{"formula": "monoclinic TlAlS₂", "sg": "C2/c, #15", "xc": "DFT (r2SCAN)", "magnetic moment per atom [μB/atom]": 0.00}
{"formula": "trigonal GaAlN₂", "sg": "P3m1, #156", "xc": "r2SCAN+D3(BJ)", "calculated energy band gap [eV]": 3.51}
{"formula": "chalcopyrite CdSnP₂", "sg": "I4̄2d, #122", "xc": "DFT (r2SCAN)", "calculated Kane energy parameter of the lowest vertical band-to-band transition [eV]": 3.85, "calculated absorption onset offset E_onset − E_g [eV]": 0.16}
{"formula": "tetragonal RuCuTi₂", "sg": "P4/mmm, #123", "xc": "DFT (PBEsol)", "lowest zone-centre optic mode frequency (negative when imaginary) [cm^-1]": 146.4}